DFT results

When Fe2Co2Ni2GaAl in #115 is calculated with r²SCAN, the permittivity at 633 nm (ε1) is -1.6 and the permittivity at 633 nm (ε2) is 18.